Computed values

formula & symmetry & functional & remark & total spin moment [μB per formula unit] \\
\hline
CuPt-type PdAg & - & r2SCAN & - & 0.00 \\
Ti$_{2}$VCoZnSi & Pmmn & r2SCAN & the magnetic order is undecided & 1.25 \\
K2Cr8O17 & C2/m & r2SCAN & another spin order may be lower & 16.01 \\
CsSr2InCl6 & R3 & r2SCAN+rVV10 & - & 0.00 \\
NpN2 & Fm-3m & rMS-RPBEl & - & 1.00 \\
trippkeite (copper(II) metaarsenite) & - & HSE06+D3 & - & 1.00 \\
RhCo3Ni2Cu6 & I4/mmm & mBEEF & another spin order may be lower & 8.01 \\
FeAl (iron monoaluminide) & Cmmm & r2SCAN & - & 0.00 \\